First-principles data

* In₂ZrBr₄Cl₂ (#12): r2SCAN+rVV10 3p orbital population per Cl atom (occupied states) 5.4, normalized first moment of the occupied Cl 3p projected density of states about the VBM -2.65 eV